Computed values

HfSiO4 in F-43m | SCAN | conventional cell volume 541.7 Å³ | number of formula units Z 4
Hf2Te in C2/m, #12 | DFT (r2SCAN) | volume of the conventional unit cell (Z = 8) 575.5 Å³
InHfSb in P4/nmm, #129 | PET-OMat-S (machine-learned potential) | conventional cell volume 147.5 Å³ | number of formula units Z 2 | volume per atom 24.58 Å³
delafossite CuGaO2 in R-3m | DFT (r2SCAN) | unit cell volume (hexagonal axes) 130.6 Å³ | number of formula units Z 3
Sb2Sr2CdFe2O8 in I4/mmm, #139 | PBE+D3(BJ) | unit cell volume 416.0 Å³ | number of atoms in the cell 30
Ti5Ge2N8 in R-3m, #166 | DFT (r2SCAN) | unit-cell volume (hexagonal axes, 45 atoms) 468.0 Å³
LiBaYTe3 in Cmcm | DFT (r2SCAN) | cell volume V 783.8 Å³ | number of formula units Z 4
TaMoSi2C4 in P3m1, #156 | hybrid DFT (HSE06) | unit cell volume 95.05 Å³ | number of atoms in the cell 8
CoAl2 in P-3m1 | DFT-PBE | volume of the conventional unit cell (3 atoms) 40.99 Å³ | volume per atom 13.66 Å³
Ti2SiBiTe2 in P-4m2, #115 | BEEF-vdW | volume of the unit cell 132.0 Å³ | number of formula units Z 1 | volume per atom 22.00 Å³
Ru3Mo3Al2 in R32, #155 | PET-OMAD-S (machine-learned potential) | cell volume V (hexagonal axes) 343.3 Å³ | number of atoms in the cell 24
C9H7Bi3 in P-1, #2 | rVV10 | cell volume 511.4 Å³ | number of atoms in the cell 38 | volume per atom 13.46 Å³
Cd2HgS3 in P3m1, #156 | PET-OMAD-S (machine-learned potential) | unit cell volume (Z = 1) 149.6 Å³
Zn5SSe2Te2 in I4mm | vdW-DF-C09 | conventional cell volume (20 atoms) 425.0 Å³ | volume per atom 21.25 Å³
Ga2Al4N5As in P3m1 | PET-OMat-S (machine-learned potential) | unit cell volume 149.4 Å³ | number of formula units Z 1 | volume per atom 12.45 Å³
AcGaO3 in Pm-3m, #221 | DFT (r2SCAN) | unit-cell volume (Z = 1) 61.50 Å³
LaIr2Ga3 in Cmcm, #63 | DFT (r2SCAN) | volume of the conventional unit cell (24 atoms) 438.7 Å³
Ti3S in Cmcm, #63 | hybrid DFT (HSE06) | unit cell volume (Z = 4) 236.7 Å³ | volume per atom 14.79 Å³
Li2Sb2SeS3 in Pm, #6 | PW91 | volume of the unit cell 183.5 Å³ | number of formula units Z 1
Ni2Fe2CoPd2 in Pm | SevenNet-l3i5 (machine-learned potential) | unit-cell volume 173.5 Å³ | number of formula units Z 2
Li4Ca3Si2N6 in C2/m, #12 | DFT (r2SCAN) | unit cell volume (Z = 2) 333.0 Å³
γ-CuTi-type ZrAg | DFT (r2SCAN) | unit cell volume (4 atoms) 80.05 Å³
ZrTiSi in I4/mmm, #139 | DFT (r2SCAN) | cell volume V 212.8 Å³ | number of formula units Z 4 | volume per atom 17.73 Å³
Li2Zr5O2 in R3m, #160 | DFT (r2SCAN) | unit cell volume (hexagonal axes, Z = 3) 429.8 Å³ | volume per atom 15.92 Å³